Calculated properties

When GdCo12B6 in R-3m is calculated with r²SCAN, the site moments (Gd) is -7.14 μB and the site moments (B) is -0.06 μB. Experimentally, it has an ordered moment of 6.9 μB (for Gd, 4 K, neutron diffraction).
We ran r²SCAN on In5Co2Y4 in P2/m and found that its site moments (Co) is 1.44 μB.
When CoRbAsCl6 in C2 is calculated with r2SCAN+U+rVV10, the site moments (Co) is 2.68 μB.
We ran r2SCAN+U on NpTl3F7 in Cm and found that its site moments (Np) is 2.58 μB.
We ran r²SCAN on VNb4Ta in P-3m1 and found that its site moments (Ta) is 0.18 μB and its site moments (V) is 1.64 μB.
When Co2FeV in R-3m is calculated with r²SCAN, the site moments (Fe) is 2.49 μB and the site moments (Co) is 1.28 μB.
We ran r²SCAN on CuPd2Ni3 in C2/m and found that its site moments (Cu) is 0.05 μB.
We ran r2SCAN+U on PuFeRa2O6 in Fm-3m and found that its site moments (Fe) is 3.99 μB, its site moments (Pu) is 3.00 μB and its site moments (O) is 0.04 μB.
When Ce5CmP6 in C2/m is calculated with r2SCAN+rVV10, the site moments (Cm) is 6.77 μB.
We ran r²SCAN on Ni2FeW in I-4m2 and found that its site moments (W) is -0.48 μB and its site moments (Fe) is 1.98 μB.
We ran r2SCAN+U on TcNiBi2O6 in P21/c and found that its site moments (Ni) is -1.68 μB and its site moments (Tc) is 1.66 μB.
We ran r²SCAN on Pu3As2O2 in C2/m and found that its site moments (As) is -0.21 μB and its site moments (O) is -0.07 μB.
When CrCuKSe2S in P21/m is calculated with r²SCAN, the site moments (Cu) is -0.12 μB, the site moments (Cr) is 2.72 μB and the site moments (S) is -0.12 μB.
We ran r2SCAN+rVV10 on NbCs2I2Cl4 in I4/mmm and found that its site moments (Nb) is 0.63 μB.
We ran r²SCAN on Pd2MnSn in Fm-3m and found that its site moments (Pd) is 0.08 μB, its site moments (Mn) is 4.21 μB and its site moments (Sn) is -0.04 μB. Experiment gives Pd2MnSn (Fm-3m) an ordered moment of 4.2 μB (for Mn).
When Co3TeO8 in R-3m is calculated with r2SCAN+U+rVV10, the site moments (Co) is 0.18 μB.
We ran r²SCAN on Pt2Ni6V in C2/m and found that its site moments (V) is -0.47 μB and its site moments (Pt) is 0.15 μB.
When Au3Ba6Ge in P21/m is calculated with r²SCAN, the site moments (Ge) is 0.03 μB.
When AlRhCrTi in F-43m is calculated with r²SCAN, the site moments (Al) is -0.03 μB.
We ran r²SCAN on CoMnGe4 in I4/m and found that its site moments (Co) is 0.79 μB.
We ran r2SCAN+rVV10 on PuK6Br8 in R-3 and found that its site moments (Pu) is 5.55 μB.
When Sn4IrNi3Sr2 in P-4m2 is calculated with r²SCAN, the site moments (Ir) is 0.14 μB.
When ScHfNiRu in F-43m is calculated with r²SCAN, the site moments (Ni) is 0.16 μB and the site moments (Ru) is 0.05 μB.
When Pu2CaF11 in Ibam is calculated with r2SCAN+U, the site moments (Pu) is 3.14 μB.
We ran r2SCAN+U on Hf2CrNaF11 in P-1 and found that its site moments (Cr) is 3.13 μB.
We ran r2SCAN+U on PuGeF7 in P21 and found that its site moments (Pu) is 4.39 μB.
We ran r²SCAN on Bi2TiHf2 in Cmc21 and found that its site moments (Ti) is 0.29 μB.
When Rh3Ni in I4/mmm is calculated with r²SCAN, the site moments (Ni) is 0.95 μB.
We ran r2SCAN+rVV10 on Am2Se2S in Cmcm and found that its site moments (Se) is -0.22 μB and its site moments (S) is -0.18 μB.
We ran r²SCAN on PuAg2O4 in P2/m and found that its site moments (Pu) is 1.67 μB.
We ran r2SCAN+U on RhMnBiO6 in P42nm and found that its site moments (Mn) is 3.00 μB and its site moments (Rh) is -0.19 μB.
We ran r²SCAN on InCo4La8 in C2/m and found that its site moments (In) is 0.05 μB.